Simulation summary

formula & space group & system & theory & remark & result & expt. \\
\hline
CoThI & P-3m1 & - & r²SCAN+rVV10 & - & density of states at the Fermi level 0.24 per eV per atom & - \\
Li$_2$Ba$_4$Cd$_3$P$_6$ (lithium barium cadmium phosphide) & Cmcm & - & DD-r²SCANH with spin-orbit coupling & - & offset of the lowest direct gap above the band gap computed with DD-r²SCANH 0.05 eV & - \\
SrCoRuAs2 & I-4m2 & - & r2SCAN meta-GGA & - & volume per atom 19.1 Å³/atom & - \\
Hf3Ni2Rh & Cmmm & - & r2SCAN meta-GGA & - & average QTAIM charge of Hf 1.47 e; average QTAIM charge of Ni -1.38 e; average QTAIM charge of Rh -1.67 e & - \\
Sc(ClO$_4$)$_2$(OH)·H$_2$O & P2$_1$/c & - & r²SCAN+rVV10 & - & bulk modulus K 21 GPa & - \\
AgFe2S3 & P21/c & - & r²SCAN + spin-orbit coupling & - & magneto-crystalline anisotropy energy density K$_{MCA}$ 1.01 MJ/m³; E$_{MAE}$ 0.39 meV per magnetic atom & - \\
CdSiAsP & Cc & cadmium vacancy & r²SCAN with HSE06 band edges & - & number of unpaired electrons in the +2 charge state 0.00; number of unpaired electrons in the 0 charge state 0.00; number of unpaired electrons in the -1 charge state 1; number of unpaired electrons in the -2 charge state 0.00 & - \\
Hg$_2$Cd$_2$TeS$_3$ & C2 & - & r²SCAN+rVV10 & - & bulk modulus K 56 GPa & - \\
Y2Ru2O7 & Fd-3m & - & r2SCAN meta-GGA & may be too low, without LO-TO splitting & largest phonon frequency in the Brillouin zone 714 cm⁻¹ & - \\
V$_3$N$_2$ (vanadium nitride) & R$\bar{3}$c & - & r2SCAN meta-GGA & - & formation energy from the elements -1.15 eV atom⁻¹ & - \\
MnVTe$_4$ (manganese vanadium telluride) & P2/m & - & r²SCAN+rVV10 & - & V quadrupolar coupling magnitude 4.70 MHz; max. NQR freq. (V) 0.950 MHz & - \\
Ac$_4$N$_2$Se$_2$S & C2/m & - & HSE06 hybrid DFT & - & theoretical energy gap 1.75 eV & - \\
HfSi2 & P6222 & - & HSE06 hybrid DFT & - & theoretical energy gap 0.00 eV & HfSi2 (Cmcm): band gap = 0 eV (metallic, no gap) \\
L12 CrPt$_3$ & Pm$\bar{3}$m & - & r2SCAN meta-GGA & - & formation energy from the elements -0.34 eV atom⁻¹ & - \\
MgLa$_2$HfO$_6$ (magnesium lanthanum hafnium oxide) & R$\bar{3}$ & (11$\bar{2}$0) surface, 8.6 Å thick film & HSE06 hybrid DFT & - & average nearest-neighbor distance 2.081 Å; film thickness (nucleus to nucleus) 7.651 Å; minimum atomic pair distance r$_{min}$ 1.946 Å & - \\
ZrTaVO6 & P42nm & - & r²SCAN+U & - & Pugh's ratio B/G 2.46; longitudinal elastic wave velocity (v$_l$) 7.21 km s⁻¹; S-wave velocity V$_S$ 3.70 km s⁻¹; average speed of sound 4.15 km s⁻¹; Debye temperature T$_D$ 544 K; minimum lattice contribution to the thermal conductivity 1.6 W m⁻¹ K⁻¹ & - \\
fluorite-type PtSn$_2$ & - & - & PET-OMAD-S (machine-learned potential) & - & minimum optical phonon frequency ω$_{min}$ at the Γ point (imaginary modes negative) 128.4 cm⁻¹ & - \\
V$_4$C$_2$As & Pnma & - & r2SCAN meta-GGA & - & net spin moment 0.00 μ_B/atom & - \\
Sr$_5$Ge$_2$P$_6$ & Pbam & - & r²SCAN+rVV10 & - & average electron effective mass 0.26 mₑ & - \\
Sr2PtAl & R3m & -2% uniaxial strain along [11-20] & MACE-MPA-0 (machine-learned potential) & - & minimum optical phonon frequency ω$_{min}$ at the Γ point (imaginary modes negative) 71.01 cm⁻¹ & - \\
Sr$_3$Pt$_2$Cu$_4$ intermetallic & C2/m & - & r2SCAN meta-GGA & - & absorptive part ε$_2$ of the interband dielectric function averaged from 800 to 2500 nm 16 & - \\
Au$_4$Ag$_3$ intermetallic & I4/mmm & - & GGA-PBEsol & without LO-TO splitting & top zone-centre optical mode 168 cm⁻¹ & - \\
Fe$_3$Ni$_6$Cu intermetallic & P2$_1$/m & - & r2SCAN meta-GGA & - & formation energy from the elements -0.05 eV atom⁻¹ & - \\
K2Mo3As3 & P-6m2 & - & HSE06 hybrid DFT & - & density of electronic states g(E) within roughly 0.4 eV on either side of the Fermi level 0.316 states/eV per atom & - \\
La$_3$Pd$_3$Ge$_8$ (lanthanum palladium germanide) & C2/m & - & r2SCAN meta-GGA & - & imaginary part of the dielectric constant due to interband transitions at 0.5 eV 82; imaginary part of the dielectric constant due to interband transitions at 0.75 eV 46; imaginary part of the dielectric constant due to interband transitions at 1 eV 35; imaginary part of the dielectric constant due to interband transitions at 1.25 eV 26; imaginary part of the dielectric constant due to interband transitions at 1.5 eV 23; imaginary part of the dielectric constant due to interband transitions at 2 eV 22 & - \\
Nb$_2$Tl intermetallic & I4/mmm & - & DFT-LDA & - & volume per atom 18.9 Å³/atom & - \\
NaSr$_4$O$_4$F & I4/m & - & GGA-PBEsol & - & volume per atom 16.4 Å³/atom & - \\
CdH$_2$F$_4$ & Fddd & - & vdW-DF2 & - & formation energy from the elements -1.96 eV atom⁻¹ & - \\
MoRu$_2$Zn intermetallic & P4/mmm & - & r2SCAN meta-GGA & - & formation energy from the elements -0.07 eV atom⁻¹ & - \\
LaY$_2$SnN (lanthanum yttrium tin nitride) & P4/mmm & - & r2SCAN meta-GGA & - & spectral reflectance R(λ) at 450 nm 41 %; spectral reflectance R(λ) at 550 nm 35 %; spectral reflectance R(λ) at 633 nm 29 %; spectral reflectance R(λ) at 650 nm 30 % & - \\
BaZnO2 & P3121 & holes & r²SCAN + spin-orbit coupling & - & thermoelectric power at 600 K and a carrier density of 1e+18 cm⁻³ 799 μV/K; thermoelectric power at 600 K and a carrier density of 1e+19 cm⁻³ 601 μV/K; thermoelectric power at 600 K and a carrier density of 1e+20 cm⁻³ 404 μV/K; thermoelectric power at 600 K and a carrier density of 1e+21 cm⁻³ 215 μV/K & - \\
orthorhombic WP$_2$ & - & substitutional aluminum on the tungsten site, 1 out of 12 & HSE06 hybrid DFT & - & energy of substitution 2.19 eV & - \\